Calculated properties

With r2SCAN+rVV10, we obtain for KP₁₅ (potassium pentadecaphosphide) (space group P-1, no. 2) an energy above the hull (EAH) of 0.0 meV per atom, an atomization energy per atom of 3.51 eV per atom and a theoretical density of 2.29 g/cm3. Calculations on CoCsHP₃O₁₀ (space group C2, no. 5) with r2SCAN+U yield an energy above the hull (EAH) of 0.0 meV per atom and a theoretical density of 3.17 g/cm3. Calculations on NdTlS₂ (space group R-3m, no. 166) with r2SCAN+rVV10 (remark: 4f levels left out) yield an energy above the hull (EAH) of 0.0 meV per atom, a theoretical density of 6.20 g/cm3 and a formation energy E_f calculated with spin–orbit coupling (SOC) of -1.646 eV per atom. With r2SCAN+rVV10, we obtain for AuSCl (space group P-1) an energy above the hull (EAH) of 16 meV per atom, an atomization energy per atom of 2.99 eV per atom, a theoretical density of 6.22 g/cm3 and a formation energy E_f calculated with spin–orbit coupling (SOC) of -0.259 eV per atom. Calculations on HgCuTl₂Cl₆ (space group C2/m, no. 12) with r2SCAN+U+rVV10 yield an energy above the hull (EAH) of 16 meV per atom, a theoretical density of 5.58 g/cm3 and a formation energy E_f calculated with spin–orbit coupling (SOC) of -0.888 eV per atom. Calculations on PaCaK₂Se₄ (space group P2/m, no. 10) with r2SCAN+rVV10 yield an energy above the hull (EAH) of 3 meV per atom, an atomization energy per atom of 4.54 eV per atom, a theoretical density of 4.65 g/cm3 and a formation energy E_f calculated with spin–orbit coupling (SOC) of -1.826 eV per atom. With r2SCAN, we obtain for Sc₂O₂Se (space group P6₃/mmc, no. 194) an energy above the hull (EAH) of 0.0 meV per atom, an atomization energy per atom of 6.48 eV per atom and a theoretical density of 4.66 g/cm3. Calculations on Rb3CeY2Te6 (space group C2/m) with r2SCAN+rVV10 yield an energy above the hull (EAH) of 2 meV per atom, an atomization energy per atom of 4.20 eV per atom, a theoretical density of 4.91 g/cm3 and a formation energy E_f calculated with spin–orbit coupling (SOC) of -1.651 eV per atom.